Q: What does r²SCAN+rVV10 give for tetragonal ThSiTe (#139)?
A: The volume is 26.6 Å³ per atom.

Q: What does r²SCAN+rVV10 give for amorphous La77Lu23 oxide (remark: a learned potential made the glass)?
A: The density is 6.72 g/cm³.

Q: What does r2SCAN give for monoclinic W3NiP4 (#6)?
A: The resistivity times mean free path along worst axis is 26.9 ×10⁻¹⁶ Ω m².

Task: estimate the r2SCAN result for K3BiTa2O9 (P-3m1).
Answer: quadrupole coupling size (Ta) 78.8 MHz and highest NQR line (Ta) 16.9 MHz

Task: estimate the PET-OMat-S (machine-learned potential) result for orthorhombic Ru6Co6CuNi3 (#42).
Answer: transverse speed of sound in a polycrystal 3.082 km/s and elastic Debye temperature 445.6 K

Q: What does r2SCAN give for cubic Zr2Ir6B (#225)?
A: The magnetic moment is 0.00 μB per atom.

Task: estimate the r²SCAN+rVV10 result for monoclinic CaBiAuSe3 (#11).
Answer: colour CIELAB (L*) 69, colour CIELAB (a*) -1, colour CIELAB (b*) -5 and colour CIELAB (C*) 5

Task: estimate the r2SCAN result for orthorhombic CaIrIn (#62).
Answer: nearest neighbours (Ir–In) 2.72 Å and nearest neighbours (Ca–Ir) 3.07 Å

Q: What does r2SCAN give for tetragonal Ru3Al2Sn (#123)?
A: The shear modulus is 111 GPa, the Young's modulus is 285 GPa, the Poisson ratio is 0.28, the density is 9.22 g/cm³, the hydrostatic bulk modulus is 215 GPa and the universal anisotropy index is 0.04.

Q: What does r²SCAN+rVV10 give for tetragonal Tl3BiCl6 (#84)?
A: The magnetic moment is 0.00 μB per atom.

Task: estimate the HSE06+D3 result for C4H3P3 (Pc) (remark: doubtful).
Answer: hole mass (harmonic mean over directions) 2.827 m_e

Task: estimate the r²SCAN, against HSE06's band edges result for C_i in monoclinic Ga4SiO8 (#12).
Answer: defect's donor level, below the conduction-band bottom 1.76 eV, defect's acceptor level, above the valence-band top 3.17 eV and defect's deepest level, from the nearer band edge 1.85 eV

Q: What does r²SCAN with HSE06 band edges give for Au3In on 6H-SiC(000-1) (remark: this method failed its lab check)?
A: The electron barrier is 2.03 eV and the hole barrier is 0.88 eV.

Task: estimate the r²SCAN+rVV10 result for monoclinic C6H13NO4 (#13).
Answer: elastic constant (C44) 11.1 GPa, elastic constant (C55) 10.7 GPa, elastic constant (C66) 4.4 GPa, elastic constant (C15) -0.6 GPa, elastic constant (C25) 6.3 GPa and elastic constant (C35) 9.2 GPa

Task: estimate the r2SCAN result for Ni2TiIn (P4/mmm).
Answer: plasma frequency 4.04 eV, rms Fermi velocity 4.30 ×10⁵ m/s, resistivity times mean free path 14.5 ×10⁻¹⁶ Ω m², lowest plasma frequency 3.00 eV, highest plasma frequency 4.47 eV and resistivity times mean free path along best axis 12.1 ×10⁻¹⁶ Ω m²

Q: What does a dielectric-dependent hybrid+SOC give for the BiAlO3/LaxBi1−xGaO3 (x = 0.5) interface grown on BiAlO3(001) (remark: this method failed a lab check: barrier for electrons)?
A: The electron barrier from the first layer into the second is 0.517 eV.

Q: What does HSE06 give for Ti_Al in non-crystalline aluminum-nitrogen (50 at.% Al and 50 at.% N) (mean across sites) (remark: this method failed its lab check in oxides; a learned potential made the glass; the carrier often lies away from the defect)?
A: The transition level above valence band (0/-1) is 3.25 eV and the transition level below conduction band (0/-1) is 0.26 eV.

Q: What does r²SCAN shifted to the HSE06 gap give for tetragonal Ca3BeON2 (#123)?
A: The refractive index at 589 nm (across c) is 2.15 and the refractive index at 589 nm (along c) is 2.39.

Task: estimate the r²SCAN+U result for tetragonal CrRhO4 (#109).
Answer: mean Bader charge (Cr) 2.06 e, mean Bader charge (Rh) 1.73 e and mean Bader charge (O) -0.95 e

Q: What does r2SCAN give for trigonal SrTiTeO6 (#149)?
A: The elastic constant (C11) is 231 GPa, the elastic constant (C12) is 114 GPa, the elastic constant (C13) is 54.8 GPa, the elastic constant (C33) is 111 GPa, the elastic constant (C44) is 41.5 GPa and the elastic constant (C15) is -18.4 GPa.

Task: estimate the r²SCAN+rVV10 result for triclinic C14H12O8S4 (#2).
Answer: mean Bader basin volume (C) 8.1 Å³, mean Bader basin volume (H) 6.2 Å³, mean Bader basin volume (O) 15.7 Å³ and mean Bader basin volume (S) 24.2 Å³

Q: What does HISS+SOC give for chalcopyrite Ga0.5Al0.5As(110) surface (#122) (slab thickness = 18.0 Å) (remark: doubtful: it includes the strain energy of another functional's geometry)?
A: The surface energy is 0.84 J/m².

Task: estimate the r2SCAN result for monoclinic Mg2Ag2Al (#15).
Answer: states at the Fermi level per eV per atom of its element (Ag 4d) 0.036 and states at the Fermi level per eV per atom of its element (Al 3p) 0.54

Task: estimate the r2SCAN result for NaAg2PO4 (I-42m).
Answer: energy above hull 32 meV/atom, cohesive energy 4.28 eV/atom and density 5.21 g/cm³

Q: What does HSE06 give for monoclinic calcium triphosphide (#12)?
A: The calculated band gap is 0.95 eV.

Q: What does r2SCAN give for La2Zn5Al3 (P-4m2)?
A: The formation energy is -0.42 eV per atom.

Task: estimate the r²SCAN+rVV10 with HSE06 band edges result for P_Se in monoclinic TeSe5 (#5) (Wyckoff position 2b at (0, 0.95, 0.5), most favourable chemical potential limit for the defect).
Answer: formation energy with Fermi level in mid gap 0.79 eV

Q: What does r2SCAN give for tetragonal BaRuGe3 (#107)?
A: The volume is 21.4 Å³ per atom.

Task: estimate the r2SCAN result for tetragonal La3Hf2N6 (#139).
Answer: net spin moment (with spin-orbit coupling) 1.00 μB per formula unit

Task: estimate the HSE06 result for tetragonal YbBi2O4Cl (#123).
Answer: electronic permittivity 4.88, refractive index 2.21, birefringence 0.131, reflectance below the gap 0.142 and electronic polarisability 17.7 Å³ per formula unit

Task: estimate the r²SCAN+rVV10 result for the cubic LaAlO3(110)/ZnTe(110) interface.
Answer: work of separation 0.431 J/m², shortest distance across 1.95 Å and interface dipole -0.600 eV

Q: What does r²SCAN+rVV10 with HSE06 band edges give for PbO/SbI3 bilayer (remark: this method failed a lab check: barrier for holes)?
A: The hole barrier from the lower sheet into the upper is -0.979 eV.